Simulation summary

Compound, Symmetry, Method, Result
AuAg, P2₁/m, MACE-MPA-0 (machine-learned potential), conventional cell volume 72.02 Å³; number of formula units Z 2
beta-BiI, C2/m, LDA, conventional cell volume 610.5 Å³; number of atoms in the cell 16
InTlF₆, R3̄, PBEsol, "volume of the unit cell (hexagonal axes, Z = 3) 374.8 Å³"
CdHgSTe, R3m, PBEsol, cell volume (hexagonal axes) 356.4 Å³; number of formula units Z 3
V₃As₂Se₃, P6̄2m, PBEsol, volume of the unit cell (Z = 1) 136.6 Å³
chalcopyrite ZnSiP2, I-42d, PBE, volume of the conventional unit cell 309.1 Å³; number of atoms in the cell 16
wolframite-type MnMoO₄, -, PBE, cell volume V 135.8 Å³; number of atoms in the cell 12
tetragonal Mo₂N, -, LAK, cell volume (12 atoms) 147.6 Å³